{"compound": "Ta3W2", "space_group": "I4/mmm", "method": "r²SCAN", "remark": "metallic, and in good metals electrons carry most of the heat", "electronic thermal conductivity by Wiedemann Franz at 300 K [W/(m K)]": 71, "bulk over shear modulus": 3.74, "longitudinal sound speed [km/s]": 4.30, "transverse sound speed [km/s]": 1.91, "mean sound speed [km/s]": 2.15, "Debye temperature [K]": 249, "minimum lattice thermal conductivity [W/(m K)]": 0.68, "observed": "Ta0.60W0.40 (alloy, A2 (bcc), Im-3m): Debye temperature 291 K (calorimetric, low-temperature limit)"}
{"compound": "CaMgZn2Al", "space_group": "I-4m2", "method": "r²SCAN", "remark": "metallic, and in good metals electrons carry most of the heat", "electronic thermal conductivity by Wiedemann Franz at 300 K [W/(m K)]": 70, "bulk over shear modulus": 2.08, "longitudinal sound speed [km/s]": 5.00, "transverse sound speed [km/s]": 2.70, "mean sound speed [km/s]": 3.02, "Debye temperature [K]": 328, "minimum lattice thermal conductivity [W/(m K)]": 0.77}